Compound	Space group	Functional	Result
VTl<sub>3</sub>O<sub>4</sub>	I-42m	DFT (r2SCAN)	unit cell volume 312.6 Å³; number of atoms in the cell 16
Sr<sub>2</sub>As	I4/mmm	r2SCAN+D4	conventional cell volume 389.0 Å³; number of atoms in the cell 12
AlInZnTe<sub>4</sub>	I-4	DFT (r2SCAN)	unit-cell volume (Z = 2) 456.1 Å³
Cu<sub>3</sub>Ca<sub>2</sub>Ba<sub>2</sub>O<sub>8</sub>	I4/mmm	DFT (r2SCAN)	cell volume V (30 atoms) 396.9 Å³; volume per atom 13.23 Å³
anti-CdCl2-type Y<sub>2</sub>C	-	PET-OMATPES (a learned potential that was trained on r2SCAN), at its own relaxed structure and not DFT's	conventional cell volume (hexagonal axes) 208.7 Å³; number of atoms in the cell 9; volume per atom 23.19 Å³
Al<sub>2</sub>CuAuSe<sub>4</sub>	I-4	SevenNet-0 (machine-learned potential)	unit cell volume 378.7 Å³; number of atoms in the cell 16
RhOF	P2<sub>1</sub>/c	DFT (r2SCAN)	volume of the conventional unit cell 133.2 Å³; number of atoms in the cell 12
Si<sub>7</sub>Ge	Cm	DFT (r2SCAN)	cell volume V 326.3 Å³; number of formula units Z 2
Ca6SeTeS4	C2	hybrid DFT (HSE06)	cell volume V 604.0 Å³; number of atoms in the cell 24
GeBi<sub>2</sub>Te<sub>4</sub>	R-3m	GFN1-xTB (tight binding)	volume of the unit cell (hexagonal axes) 590.7 Å³; number of atoms in the cell 21
AlAu<sub>2</sub>Zn	P6<sub>3</sub>/mmc	DFT-PBEsol	cell volume V 134.7 Å³; number of atoms in the cell 8; volume per atom 16.84 Å³
MgSiN<sub>2</sub>	P3m1	DFT (r2SCAN)	unit cell volume 43.25 Å³; number of atoms in the cell 4